Calculated properties

formula, symmetry, case, theory, remark, result
Al4 As4 Cd1 Se1, R3m, "As_Se center, under the most favorable growth conditions for the defect", r2SCAN with HSE06 band edges, further charges may be stable, formation energy at the VBM for charge state 0 0.77 eV; formation energy at the VBM for charge state -1 1.50 eV
Bi2MgO5, Pbca, "Cl on O's site, site 8c at 0.19 0.55 0.48, in equilibrium with the phases into which the crystal would decompose", r2SCAN with HSE06 band edges, -, formation energy at the VBM for charge state +1 0.84 eV
Al4 O8 Ti1, C2/m, "vanadium replacing titanium, under the most favorable growth conditions for the defect", r2SCAN with HSE06 band edges, -, formation energy at the VBM for charge state +1 -2.05 eV; formation energy at the VBM for charge state -1 3.30 eV
Al4 C2 S1 Se1, I-4, "S_Se center, under the most favorable growth conditions for the defect", r2SCAN with HSE06 band edges, -, formation energy at the VBM for charge state 0 0.01 eV
CaYCuTeSe2, Cmcm, "La on Ca's site, in the growth that favours it most", r2SCAN+rVV10 with HSE06 band edges, -, formation energy at the VBM for charge state +1 -0.35 eV; formation energy at the VBM for charge state 0 1.08 eV
aragonite (calcium carbonate), -, "F_O center, 4c position, (x, y, z) = (0.1, 0.25, 0.58), growth chemical potentials minimizing the defect's E_form", r2SCAN with HSE06 band edges, further charges may be stable, formation energy at the VBM for charge state 0 2.74 eV; formation energy at the VBM for charge state -1 5.60 eV
B1 Co1 Mg1 O4, Pnma, "Be_B center, under the most favorable growth conditions for the defect", r2SCAN with HSE06 band edges, -, formation energy at the VBM for charge state -1 3.12 eV
Ga2 Se2 Te1, I4_1md, "Te_i center, under the most favorable growth conditions for the defect", r2SCAN+rVV10 with HSE06 band edges, further charges may be stable, formation energy at the VBM for charge state +3 0.95 eV; formation energy at the VBM for charge state +2 0.54 eV; formation energy at the VBM for charge state +1 1.07 eV; formation energy at the VBM for charge state 0 1.14 eV; formation energy at the VBM for charge state -1 3.45 eV; formation energy at the VBM for charge state -2 5.70 eV
cesium hydroxide (CsOH), Pnma, "Sr_Cs center, under the most favorable growth conditions for the defect", r2SCAN with HSE06 band edges, -, formation energy at the VBM for charge state +1 -2.45 eV
CdIn4P4Se, R3m, "F on Se's site, in the growth that favours it most", r2SCAN+rVV10 with HSE06 band edges, further charges may be stable, formation energy at the VBM for charge state +1 0.21 eV; formation energy at the VBM for charge state -1 2.27 eV
chalcopyrite Ga2AsP, I-42d, "P_As center, under the most favorable growth conditions for the defect", r2SCAN with HSE06 band edges, -, formation energy at the VBM for charge state 0 -0.02 eV
O6 Pt3 Zn1, Cmmm, "S_O center, Wyckoff 8p, x = 0.21, y = 0.37, z = 0, μi fixed by the competing phases the host would decompose into", r2SCAN with HSE06 band edges, -, formation energy at the VBM for charge state 0 3.69 eV
AgInP2Se6, P-31c, "Ag vacancy, in the growth that favours it most", r2SCAN+rVV10 with HSE06 band edges, further charges may be stable, formation energy at the VBM for charge state 0 0.15 eV; formation energy at the VBM for charge state -1 0.67 eV
dicalcium aluminate (Ca2Al2O5), Ima2, "Al_i center, under the most favorable growth conditions for the defect", r2SCAN with HSE06 band edges, further charges may be stable, formation energy at the VBM for charge state +3 -5.98 eV; formation energy at the VBM for charge state +1 1.65 eV
Ca5 S4 Se1, C2/m, "Cl_S center, 4i site, fractional coordinates 0.4, 0, 0.1, growth regime where this defect forms most readily", r2SCAN with HSE06 band edges, -, formation energy at the VBM for charge state +1 -2.97 eV; formation energy at the VBM for charge state 0 0.22 eV
palladium selenite (PdSeO3), P2_1/m, "C_O center, defect on 2e at 0.29, 0.25, 0.94, at the chemical potentials of the phases the host would decompose to", r2SCAN+rVV10 with HSE06 band edges, further charges may be stable, formation energy at the VBM for charge state 0 5.31 eV; formation energy at the VBM for charge state -1 7.16 eV; formation energy at the VBM for charge state -2 10.14 eV
As4 Ge1 Hg2 Si1, I-4, "Ge_Hg center, Wyck. 2a, frac. coords. 0 0 0, most defect-favoring growth limit", r2SCAN+rVV10 with HSE06 band edges, further charges may be stable, formation energy at the VBM for charge state +2 0.31 eV; formation energy at the VBM for charge state +1 0.39 eV; formation energy at the VBM for charge state 0 0.49 eV
AgCd2GaS4, I-42m, "Ag vacancy, in the growth that favours it most", r2SCAN with HSE06 band edges, further charges may be stable, formation energy at the VBM for charge state +1 1.34 eV; formation energy at the VBM for charge state 0 1.17 eV; formation energy at the VBM for charge state -1 1.50 eV
YAG (Y3Al5O12), Ia-3d, "O vacancy, in the growth that favours it most", r2SCAN with HSE06 band edges, further charges may be stable, formation energy at the VBM for charge state +2 -6.13 eV; formation energy at the VBM for charge state +1 -2.58 eV; formation energy at the VBM for charge state 0 1.42 eV
Ge1 O8 Zr3, I-42m, "Ge_i center, under the most favorable growth conditions for the defect", r2SCAN with HSE06 band edges, further charges may be stable, formation energy at the VBM for charge state +4 -6.72 eV; formation energy at the VBM for charge state +3 -3.11 eV; formation energy at the VBM for charge state +2 -0.26 eV; formation energy at the VBM for charge state +1 3.85 eV; formation energy at the VBM for charge state 0 6.62 eV; formation energy at the VBM for charge state -1 11.25 eV
B1 scandium nitride, -, "Fe_Sc center, under the most favorable growth conditions for the defect", r2SCAN with HSE06 band edges, -, formation energy at the VBM for charge state +2 1.39 eV; formation energy at the VBM for charge state +1 1.45 eV; formation energy at the VBM for charge state 0 1.57 eV; formation energy at the VBM for charge state -1 2.62 eV
calcium magnesium pyrophosphate (CaMgP2O7), P-1, "Li_Ca center, under the most favorable growth conditions for the defect", r2SCAN with HSE06 band edges, further charges may be stable, formation energy at the VBM for charge state 0 1.33 eV; formation energy at the VBM for charge state -1 3.16 eV
zircon-type yttrium arsenate, I4_1/amd, "Cl_O center, under the most favorable growth conditions for the defect", r2SCAN with HSE06 band edges, further charges may be stable, formation energy at the VBM for charge state +1 -0.57 eV; formation energy at the VBM for charge state 0 3.10 eV; formation energy at the VBM for charge state -1 6.60 eV
Cu2CdGeTe3S, Cm, "interstitial H, in the growth that favours it most", r2SCAN+rVV10 with HSE06 band edges, further charges may be stable, formation energy at the VBM for charge state +1 1.27 eV; formation energy at the VBM for charge state -1 2.71 eV